r2SCAN meta-GGA predicts that Al2Si5As2 [P3m1] has a crystal density of 2.98 g/cm3 and a decomposition energy (negative if stable) of 42 meV atom⁻¹.
r2SCAN meta-GGA predicts that monoclinic ditungsten trinitride [Cm] has a crystal density of 12.52 g/cm3, a cohesive energy E$_{c}$ of 6.62 eV/atom and a DOS at E$_{F}$ of 0.024 per eV per atom.
r2SCAN meta-GGA gives monoclinic SiTa$_{7}$ [C2/m] a crystal density of 15.42 g/cm3, a decomposition energy (negative if stable) of 29 meV atom⁻¹, a cohesive energy E$_{c}$ of 7.76 eV/atom and a DOS at E$_{F}$ of 0.88 per eV per atom.
r2SCAN meta-GGA predicts that orthorhombic O$_{8}$Sn$_{3}$Ti [Pmm2] (ISPIN = 1) has a crystal density of 6.27 g/cm3 and a cohesive energy E$_{c}$ of 5.31 eV/atom.
r2SCAN meta-GGA predicts that triclinic GeRuS$_{4}$Sn$_{2}$ [P1] has a crystal density of 5.18 g/cm3, a decomposition energy (negative if stable) of 39 meV atom⁻¹ and a cohesive energy E$_{c}$ of 4.03 eV/atom.
r2SCAN meta-GGA predicts that alpha-NaFeO2-type HfN$_{2}$Sr has a crystal density of 8.57 g/cm3, a decomposition energy (negative if stable) of 12 meV atom⁻¹ and a cohesive energy E$_{c}$ of 6.06 eV/atom.
r2SCAN meta-GGA gives monoclinic Ga$_{4}$K$_{3}$NaO$_{8}$ [P2$_{1}$/c] a crystal density of 3.95 g/cm3, a decomposition energy (negative if stable) of 0 meV atom⁻¹ and a cohesive energy E$_{c}$ of 4.38 eV/atom.
r2SCAN+rVV10 gives monoclinic As$_{2}$Bi$_{4}$S$_{3}$ [C2/m] a crystal density of 7.32 g/cm3, a decomposition energy (negative if stable) of 87 meV atom⁻¹, a cohesive energy E$_{c}$ of 3.00 eV/atom and a DOS at E$_{F}$ of 0.06 per eV per atom.
r2SCAN meta-GGA gives tetragonal Co$_{3}$Ga$_{2}$ [P4/mmm] a crystal density of 9.06 g/cm3, a decomposition energy (negative if stable) of 19 meV atom⁻¹, a cohesive energy E$_{c}$ of 4.10 eV/atom and a DOS at E$_{F}$ of 0.51 per eV per atom.
r2SCAN+rVV10 predicts that cubic Pm$_{3}$S$_{4}$ [I$\bar{4}$3d] has a crystal density of 6.11 g/cm3, a decomposition energy (negative if stable) of 34 meV atom⁻¹ and a DOS at E$_{F}$ of 0.65 per eV per atom.
r2SCAN+U predicts that rhombohedral BiCoO$_{6}$SbSr [R3] has a crystal density of 7.35 g/cm3.
r2SCAN meta-GGA predicts that rhombohedral C$_{2}$HfTa [R$\bar{3}$m] (ISPIN = 1) has a crystal density of 13.58 g/cm3, a cohesive energy E$_{c}$ of 8.32 eV/atom and a DOS at E$_{F}$ of 0.27 per eV per atom. As measured, Ta0.5Hf0.5C (alloy, rock salt, Fm-3m) has a density of 13.6 g/cm³ (X-ray diffraction).
r2SCAN+rVV10 predicts that glassy Al$_{2}$O$_{3}$-HfO$_{2}$ (molar ratio 43.9:56.1) (remark: a learned potential made the glass) has a volumetric mass density of 6.10 g/cm3.
r2SCAN meta-GGA gives α-uranic oxide [P$\bar{3}$m1] a crystal density of 9.29 g/cm3, a decomposition energy (negative if stable) of 66 meV atom⁻¹ and a cohesive energy E$_{c}$ of 6.67 eV/atom. Experimentally, it has a density of 8.34 g/cm³ (UO3(I), hexagonal, calculated from X-ray cell, X-ray diffraction).
r2SCAN meta-GGA predicts that monoclinic Ag$_{4}$Ca$_{5}$F$_{24}$Mg$_{5}$ [P2$_{1}$/c] has a crystal density of 4.23 g/cm3, a decomposition energy (negative if stable) of 21 meV atom⁻¹ and a cohesive energy E$_{c}$ of 4.77 eV/atom.
r2SCAN meta-GGA gives monoclinic B$_{2}$BeNa$_{2}$O$_{5}$ [P2$_{1}$] a crystal density of 2.75 g/cm3, a decomposition energy (negative if stable) of 155 meV atom⁻¹ and a cohesive energy E$_{c}$ of 5.66 eV/atom.
r2SCAN meta-GGA gives L12 TiZn3 [Pm-3m] a crystal density of 6.94 g/cm3, a decomposition energy (negative if stable) of 1 meV atom⁻¹, a cohesive energy E$_{c}$ of 2.49 eV/atom and a DOS at E$_{F}$ of 0.62 per eV per atom.
r2SCAN+rVV10 predicts that monoclinic Ga$_{2}$S$_{6}$SiZn [P2] (ISPIN = 1) has a crystal density of 3.39 g/cm3 and a cohesive energy E$_{c}$ of 3.93 eV/atom.
r2SCAN+rVV10 predicts that monoclinic Cd$_{4}$HgSe$_{4}$Te$_{2}$Zn [C2] has a crystal density of 6.08 g/cm3, a decomposition energy (negative if stable) of 28 meV atom⁻¹ and a cohesive energy E$_{c}$ of 2.55 eV/atom.
r2SCAN meta-GGA gives orthorhombic CrMnNb [Imma] a crystal density of 7.94 g/cm3.
r2SCAN meta-GGA gives YScO3 [Pnma] a crystal density of 4.93 g/cm3, a decomposition energy (negative if stable) of 15 meV atom⁻¹ and a cohesive energy E$_{c}$ of 7.19 eV/atom. Measurements on YScO3 (Pnma) find a density of 4.931 g/cm³ (perovskite, from unit-cell volume).
r2SCAN+rVV10 predicts that trigonal Nb$_{2}$Ti [P$\bar{3}$m1] (ISPIN = 1) has a crystal density of 7.37 g/cm3, a cohesive energy E$_{c}$ of 6.11 eV/atom and a DOS at E$_{F}$ of 1.838 per eV per atom.
r2SCAN+rVV10 predicts that glassy HfO$_{2}$-SiO$_{2}$-Y$_{2}$O$_{3}$ (molar ratio 69.5:23.5:7) (remark: a learned potential made the glass) has a mass per unit volume of 7.344 g/cm3, a Young's modulus of elasticity of 128.414 GPa, a cation coordination number (mean) of 5.813, a bond length (mean) of 2.063 Å and an energy of formation from the elements of -3.562 eV/atom.
r2SCAN meta-GGA predicts that cubic Ge$_{6}$Os$_{7}$Sc$_{4}$ [Im$\bar{3}$m] has a crystal density of 12.02 g/cm3, a decomposition energy (negative if stable) of 27 meV atom⁻¹, a cohesive energy E$_{c}$ of 6.10 eV/atom and a DOS at E$_{F}$ of 0.83 per eV per atom.